RuCrSr$_{2}$O$_{6}$ (C2/m) by r2SCAN+U shifted to the HSE06 gap → zero-frequency electronic refractive index 2.58, ε$_{inf}$ 6.68, n at 589 nm 3.08, long-wavelength birefringence 0.011, birefringence at 589 nm 0.022, direct absorption edge (α = 1 μm⁻¹) 2.30 eV
NiMgSiO$_{4}$ (Pnma), at 300 K by r2SCAN+U → median MFP of heat-carrying phonons 42 nm, κ-weighted median phonon speed 4.2 km/s, median relaxation time τ of the heat carriers 9.1 ps
Mg$_{2}$GeSiN$_{4}$ (Pc) by r2SCAN+rVV10 → theoretical Kane energy E$_{P}$ of the lowest direct interband transition 3.96 eV
Y$_{2}$OSe$_{2}$ (Ibam) by r²SCAN → VB1–VB2 splitting 0.31 eV
CdRb$_{2}$PH (P2$_{1}$/m) by r2SCAN+rVV10 → minimum Cd–H interatomic distance 1.90 Å, minimum Cd–P interatomic distance 2.52 Å, minimum Rb–H interatomic distance 2.88 Å
KMoS$_{2}$O$_{8}$ (P-3) by r2SCAN+U → basal-plane hole effective mass 21 m0, hole effective mass along [001] 41 m0
PtPb$_{2}$F$_{8}$ (C2/m) by r2SCAN shifted to the HSE06 gap → zero-frequency electronic refractive index 1.80, ε$_{inf}$ 3.23, n at 589 nm 1.85, long-wavelength birefringence 0.080, birefringence at 589 nm 0.097, V-number 22
PdFeOTe (P4/nmm) by r²SCAN → average volume per atom 16.9 A^3/atom
La$_{2}$AsTe (P4/mmm) by SevenNet-0 (machine-learned potential) (remark: without LO-TO splitting) → highest Γ-point phonon frequency 139 cm-1
VSn$_{2}$Sr$_{3}$O$_{9}$ (C2/m) by r2SCAN+U → separation of the two highest valence bands in the VBM spin channel 1.03 eV
Ta3SeIBr6 (P3m1) by r2SCAN+rVV10 → electron effective mass in the ab plane 8.9 m0, c-axis electron effective mass 1.2 m0
TaNa$_{3}$F$_{8}$ (C2/c), at 6 GPa by r²SCAN → theoretical minimum vertical band gap 5.713 eV
C$_{15}$H$_{14}$O$_{4}$ (P-1) by r2SCAN+rVV10 → electron effective mass m* 10.00 m0
Al$_{2}$Ni$_{2}$Y (P4/nmm) by r²SCAN → ε$_{2}$ at 0.5 eV excluding the intraband (Drude) term 81, ε$_{2}$ at 0.75 eV excluding the intraband (Drude) term 38, ε$_{2}$ at 1 eV excluding the intraband (Drude) term 24, ε$_{2}$ at 1.25 eV excluding the intraband (Drude) term 18, ε$_{2}$ at 1.5 eV excluding the intraband (Drude) term 14, ε$_{2}$ at 2 eV excluding the intraband (Drude) term 14
AgLaBaO$_{3}$ (P2$_{1}$/m), n-type conduction by r2SCAN + spin-orbit coupling → largest ratio of power factor to scattering time at room temperature with a thermopower of at least 100 μV/K in magnitude 6.6 ×10¹⁰ W/(m K² s)
CaFe3Al9 (C2/m) by r²SCAN → formation enthalpy -0.27 eV per atom
Mn$_{4}$Sc$_{3}$Ge$_{4}$ (Immm) by r²SCAN → EFG V$_{zz}$ (Mn) -2.79 ×10²¹ V/m², EFG asymmetry parameter η at the Mn site 0.22, magnitude of the Mn quadrupole coupling constant 22.3 MHz, highest nuclear quadrupole resonance frequency of manganese 6.61 MHz
Hg3Cd4Te6I2 (Cm) by r2SCAN+rVV10 → theoretical smallest direct gap 1.28 eV
La$_{3}$BaTe$_{4}$ (Cmmm) by r2SCAN+rVV10 → elastic tensor component C$_{11}$ 86.3 GPa, elastic tensor component C$_{12}$ 11.3 GPa, elastic tensor component C$_{13}$ 60.6 GPa, elastic tensor component C$_{22}$ 136 GPa, elastic tensor component C$_{23}$ 10.6 GPa, elastic tensor component C$_{33}$ 85.2 GPa
CaTi2SnO6 (Pmm2) by HSE → formation enthalpy -2.82 eV per atom
TaS$_{4}$ (C2/c), (1 0 -1) surface plane, terminated by S over 2 S and S by r2SCAN+rVV10 → Δz of surface S (positive away from the slab center) 0.07 Å
RbCs$_{2}$AsF$_{6}$ (Fm-3m) by PET-MAD-S 1.6 (machine-learned potential) (remark: without LO-TO splitting) → highest Γ-point phonon frequency 459 cm-1
Ti$_{3}$GeO$_{7}$ (P2$_{1}$/m) by r2SCAN + spin-orbit coupling → r²SCAN energy gap with spin-orbit interaction 2.04 eV
Co$_{4}$Cu$_{3}$O$_{12}$ (Im-3) by r2SCAN+U → ε$_{2}$ at 0.5 eV excluding the intraband (Drude) term 12, ε$_{2}$ at 0.75 eV excluding the intraband (Drude) term 9.2, ε$_{2}$ at 1 eV excluding the intraband (Drude) term 4.3, ε$_{2}$ at 1.25 eV excluding the intraband (Drude) term 3.6, ε$_{2}$ at 1.5 eV excluding the intraband (Drude) term 2.8, ε$_{2}$ at 2 eV excluding the intraband (Drude) term 7.5